Computed values

wolframite-type scandium orthotantalate, [100] axis strained uniaxially by -1%
functional: PBEsol
elastic strain energy: 0.562 meV per atom
uniaxial normal stress (compression negative): -1.532 GPa

RhNiAgIn3 (Amm2, No. 38), -2% (001) biaxial strain
functional: BEEF-vdW
remark: doubtful
elastic strain energy: 7.455 meV per atom

antiperovskite Ca3SnO (Pm-3m), +1.5% biaxial strain in the (110) plane
functional: WC
elastic strain energy: 4.241 meV per atom
average of the two in-plane principal stresses (tension taken as positive): 2.039 GPa

Fe2Mo (P6_3/mmc, No. 194), +1.5% (11-20) biaxial strain
functional: EAM (force field)
elastic strain energy: 6.538 meV per atom
average of the two in-plane principal stresses (tension taken as positive): 5.303 GPa

Ni3AuSn2Sb (Cm, No. 8), +3% (001) biaxial strain
functional: MACE-MPA-0 (machine-learned potential)
elastic strain energy: 11.82 meV per atom
average of the two in-plane principal stresses (tension taken as positive): 3.469 GPa

InAl5P3Sb3 (P3m1, No. 156), -0.8% (0001) biaxial strain
functional: PET-OMat-S (machine-learned potential)
elastic strain energy: 1.192 meV per atom
average of the two in-plane principal stresses (tension taken as positive): -0.918 GPa

RhPdCuAl (F-43m, No. 216), +1% (111) biaxial strain
functional: PET-OMAD-S (machine-learned potential)
elastic strain energy: 2.805 meV per atom
average of the two in-plane principal stresses (tension taken as positive): 3.404 GPa

tricalcium tungstate (Ca3WO6) (P2_1/c, No. 14), [100]–[010] shear strain: +2.25%
functional: PET-MAD-S 1.6 (machine-learned potential)
elastic strain energy: 1.460 meV per atom
stress in shear: 1.630 GPa